Computed values

DFT (r2SCAN) predicts that Si2C5 [Pna21, #33] has a unit cell volume (28 atoms) of 455.6 Å³ and a volume per atom of 16.27 Å³.
DFT (r2SCAN) predicts that Nb3NiSi3 [C2/m, #12] has a unit cell volume (28 atoms) of 406.6 Å³ and a volume per atom of 14.52 Å³.
vdW-DF-cx predicts that anticotunnite rubidium sulfide has a unit cell volume (Z = 4) of 409.8 Å³.
DFT (r2SCAN) predicts that Sc3Bi2Se [Fddd, #70] has a unit cell volume (Z = 16) of 2381 Å³.
DFT (r2SCAN) gives Ba3ZnAl4 [Pmmn] a conventional cell volume of 503.8 Å³ and a number of formula units Z of 2.
DFT (PBEsol) gives Cu2GaPSe4 [I-42m] a conventional cell volume (Z = 2) of 351.5 Å³.
HSEsol gives rutile-type iron(II) fluoride a volume of the conventional unit cell (6 atoms) of 71.10 Å³.
DFT (r2SCAN) predicts that wolframite-type scandium tantalate [P2/c, #13] has a cell volume of 139.7 Å³ and a number of formula units Z of 2.
Stillinger-Weber (force field) predicts that ordered Zn0.75Cd0.25S0.5Se0.5 [Fmm2, #42] has a unit cell volume of 722.1 Å³ and a number of atoms in the cell of 32.
DFT (r2SCAN) predicts that Sr2AgCd [Fm-3m, #225] has a unit cell volume (Z = 4) of 500.5 Å³ and a volume per atom of 31.28 Å³.
DFT (PBE) predicts that Mg5Zn3S7Se [P3m1] has a cell volume of 358.4 Å³ and a number of atoms in the cell of 16.
DFT (PBE) predicts that KAu2Al2 [I4/mmm, #139] has a conventional cell volume (10 atoms) of 227.6 Å³ and a volume per atom of 22.76 Å³.
DFT (PBEsol) gives CuTlSe2 [I-42d, #122] a unit cell volume (16 atoms) of 402.7 Å³.
MACE-MPA-0 (machine-learned potential) gives Zr4Ir4Cu4Al3Ga [P-43m, #215] a cell volume of 253.4 Å³ and a number of formula units Z of 1.
LC-ωPBE+SOC gives BaSrAgBi [F-43m, #216] a unit cell volume (16 atoms) of 551.9 Å³ and a volume per atom of 34.49 Å³.
DFT (r2SCAN) predicts that CaNi2InZn2 [P-3m1, #164] has a conventional cell volume (6 atoms) of 104.6 Å³ and a volume per atom of 17.44 Å³.
DFT (r2SCAN) predicts that HfFe7Co16Sn7P [F-43m, #216] has a unit cell volume (128 atoms) of 1692 Å³ and a volume per atom of 13.22 Å³.
DFT (r2SCAN) predicts that stannous sulfate [Pnma, #62] has a volume of the unit cell of 357.4 Å³, a number of atoms in the cell of 24 and a volume per atom of 14.89 Å³.
DFT (PBEsol) predicts that MgBePH [P3m1] has a cell volume V (4 atoms) of 47.13 Å³.
DFT (r2SCAN) predicts that Ti2AuN MAX phase has a cell volume V (8 atoms) of 106.6 Å³.
hybrid DFT (HSE06) predicts that TlBa2NbO6 [P4mm, #99] has a unit cell volume of 150.8 Å³ and a number of atoms in the cell of 10.
DFT (r2SCAN) predicts that BaZnSbTe4 [Pccm, #49] has a unit-cell volume (Z = 4) of 1083 Å³.
DFT (PBEsol) gives Ta6CN2 [P312, #149] a volume of the conventional unit cell of 119.4 Å³, a number of atoms in the cell of 9 and a volume per atom of 13.26 Å³.
rev-vdW-DF2 gives orthorhombic zinc silicon nitride [Pna21, #33] a unit-cell volume of 166.7 Å³, a number of formula units Z of 4 and a volume per atom of 10.42 Å³.